Calculated properties

Crystal; Space group; Functional; Mean distance between the germanium site and the 6 closest atoms [Å]
Ge4S2SeTe; C2/m, No. 12; r2SCAN meta-GGA; 2.804